Simulation summary

Compound & Space group & Functional & Remark & ΔH$_f$ [eV/atom] \\
\hline
CaClI & C2/m & vdW-DF2 & - & -2.37 \\
La$_2$CaAs$_2$ & P4/mbm & r2SCAN+rVV10 & - & -1.46 \\
CsAuO2 & C2/m & PBEsol+D3(BJ) & doubtful: it relaxed to a cell whose proportions differ from the given one's by over 8% & -0.81 \\
C$_{12}$H$_{19}$BO$_4$ & P$\bar{1}$ & r2SCAN+rVV10 & - & -0.39 \\
NaCaVO4 & Cmcm & r²SCAN & - & -2.84 \\
SnZnCs$_2$Te$_4$ & I$\bar{4}$2m & WC & doubtful: it includes the strain energy of another functional's geometry & -0.61 \\
YSb$_3$O$_9$ & Cmcm & r²SCAN & - & -1.97 \\
TiLa$_5$Se$_4$ & I4/m & HSE06 & - & -1.55 \\
Zn$_2$SbBr & I$\bar{4}$2d & r2SCAN+rVV10 & - & -0.33 \\
Ti4FeRu3 & Pmmm & r²SCAN & - & -0.68 \\
La$_2$CaGeO$_6$ & R$\bar{3}$ & rSCAN & doubtful: it includes the strain energy of another functional's geometry & -3.17 \\
BeGeAsP & I2$_1$2$_1$2$_1$ & r²SCAN & - & -0.28 \\